First-principles data

compound & theory & remark & vibrational contribution to the entropy at 300 K [k_B per atom] & zero-point energy (ZPE) [meV/atom] \\
\hline
a-(SiO$_2$)$_{0.95}$(GeO$_2$)$_{0.05}$ & r2SCAN+rVV10 & a learned potential made the glass; the cells have voids & 1.71 & 104 \\
amorphous Fe60Co20B14Zr6 & r²SCAN & a learned potential made the glass & 3.27 & 43.7 \\
a-Ge$_{20}$Te$_{30}$Se$_{50}$ (at.%) & r2SCAN+rVV10 & a learned potential made the glass & 5.28 & 24.6 \\
a-La$_{0.63}$Al$_{0.19}$Hf$_{0.09}$Y$_{0.09}$O$_{0.906}$N$_{0.426}$ & r2SCAN+rVV10 & a learned potential made the glass & 2.89 & 57.9 \\
amorphous Hf80Al20 oxide & r2SCAN+rVV10 & a learned potential made the glass & 2.29 & 71.5 \\
amorphous Nb62La38 oxide & r2SCAN+rVV10 & a learned potential made the glass & 2.59 & 65.9 \\
amorphous Hf53Zr47 oxynitride with 25% N & r2SCAN+rVV10 & a learned potential made the glass & 2.41 & 67.6 \\
a-Al$_{0.7}$Si$_{0.3}$O$_{0.967}$N$_{0.455}$ & r2SCAN+rVV10 & a learned potential made the glass & 1.48 & 97.3 \\
amorphous Si55K30B15 oxide & r2SCAN+rVV10 & a learned potential made the glass & 2.16 & 95.1 \\
a-(Al$_2$O$_3$)$_{0.504}$(SiO$_2$)$_{0.241}$(BaO)$_{0.18}$(SrO)$_{0.075}$ & r2SCAN+rVV10 & a learned potential made the glass & 1.94 & 87.2 \\
a-Si$_{17}$B$_{37}$N$_{31}$H$_{15}$ (at.%, density 2.636 g/cm³) & r2SCAN+rVV10 & a learned potential made the glass & 0.945 & 145 \\
a-(SiO$_2$)$_{0.773}$(P$_2$O$_5$)$_{0.153}$(Y$_2$O$_3$)$_{0.074}$ & r2SCAN+rVV10 & a learned potential made the glass & 1.83 & 101 \\
a-(In$_2$O$_3$)$_{0.418}$(SnO$_2$)$_{0.44}$(ZnO)$_{0.142}$ & r2SCAN+rVV10 & a learned potential made the glass & 2.62 & 62.6 \\
amorphous Fe66B18Zr16 & r²SCAN & a learned potential made the glass & 3.26 & 45.4 \\
amorphous Sn5Se95 & r2SCAN+rVV10 & a learned potential made the glass & 5.40 & 23.9 \\
a-Si$_{53}$N$_{30}$H$_{17}$ (at.%, density 2.178 g/cm³) & r2SCAN+rVV10 & a learned potential made the glass & 1.56 & 114 \\
a-(ZrO$_2$)$_{0.795}$(Sc$_2$O$_3$)$_{0.133}$(Al$_2$O$_3$)$_{0.036}$(Nb$_2$O$_5$)$_{0.036}$ & r2SCAN+rVV10 & a learned potential made the glass & 2.16 & 69.9 \\
a-(TiO$_2$)$_{0.658}$(Ta$_2$O$_5$)$_{0.208}$(Al$_2$O$_3$)$_{0.134}$ & r2SCAN+rVV10 & a learned potential made the glass & 2.10 & 76.9 \\
a-(HfO$_2$)$_{0.83}$(TiO$_2$)$_{0.09}$(ZrO$_2$)$_{0.08}$ & r2SCAN+rVV10 & a learned potential made the glass & 2.41 & 68.2 \\
amorphous Si57Ba27B16 oxynitride with 55% N & r2SCAN+rVV10 & a learned potential made the glass & 1.98 & 97.4 \\
a-(SiO$_2$)$_{0.788}$(Y$_2$O$_3$)$_{0.164}$(Al$_2$O$_3$)$_{0.048}$ & r2SCAN+rVV10 & a learned potential made the glass & 1.92 & 92.6 \\
a-(TiO$_2$)$_{0.707}$(PbO)$_{0.207}$(Nb$_2$O$_5$)$_{0.087}$ & r2SCAN+rVV10 & a learned potential made the glass & 2.43 & 69.1 \\
a-Si$_{0.61}$Ca$_{0.39}$O$_{0.723}$N$_{0.591}$ & r2SCAN+rVV10 & a learned potential made the glass & 1.83 & 91.5 \\
a-Si$_{0.77}$Y$_{0.23}$O$_{1.442}$N$_{0.295}$ & r2SCAN+rVV10 & a learned potential made the glass & 1.79 & 96.5 \\